Simulation summary

Ti2Sn in P63/mmc, Sb substituting for Sn, 25% Sb by DFT-LDA => N(E) within ~0.4 eV of EF 0.956 states/eV per atom
SrZrP₂O₈ in P3̄ by HSE => minimum optical phonon frequency ω_min at the Γ point (imaginary modes negative) -54.45 cm⁻¹
Hf₂TiSe₄Te₂ in P3m1, +2.25% shear strain between [11-20] and [0001] by r2SCAN+D3(BJ) => minimum optical phonon frequency ω_min at the Γ point (imaginary modes negative) 15.60 cm⁻¹
MgHgZn2Te4 in P-4m2 by GGA-PBEsol => minimum optical phonon frequency ω_min at the Γ point (imaginary modes negative) 27.74 cm⁻¹
RaCrF6 in C2/m by r2SCAN+U => Cr magnetic moment 1.62 μ_B
PdPtH₆ in R3̄ by rSCAN => N(E) within ~0.2 eV of EF 0.125 states/eV per atom
Sr2ZnWO6 in Fm-3m by r²SCAN => energy above hull (E_hull) 12 meV per atom, cohesive energy 5.70 eV/atom, volumetric mass density 6.90 g/cm³, formation enthalpy with spin-orbit coupling -2.691 eV/atom
Zr₅Ru₃ in P4/mmm, -2.25% uniaxial strain along [110], other dimensions held by GGA-PBEsol => minimum optical phonon frequency ω_min at the Γ point (imaginary modes negative) 63.89 cm⁻¹
C13H10FNO in P21 by r2SCAN+rVV10 => minimum hydrogen–nitrogen bond distance d_min 1.01 Å, minimum carbon–hydrogen bond distance d_min 1.08 Å, minimum carbon–oxygen bond distance d_min 1.23 Å, minimum carbon–fluorine bond distance d_min 1.35 Å, nearest-neighbour spacing d(C–C) 1.38 Å
LaIrAl₃ in I4mm by GGA-PBEsol => volumetric mass density 6.911 g/cm³, mean nearest-neighbor separation 2.609 Å, a 4.274 Å, c-axis length 10.84 Å, mean radius of the first coordination shell around the aluminum site 2.636 Å
Zr₂Ti₃NbN₆ in Pmm2, neutral Zr vacancy defect (Vac_Zr) (site 2 of 2), 48-atom cell by r²SCAN => N(E) within ~0.4 eV of EF 0.389 states/eV per atom
La₃BiMn₈O₂₀ in Pm by HSE => largest absolute integrated magnetization in any Mn atomic sphere 3.30 μ_B